DFT results

compound; symmetry; system; theory; volume [Å³/atom]
trigonal CsInO8W2; P-3m1; under biaxial strain of -2% in the (10-10) plane; WC; 20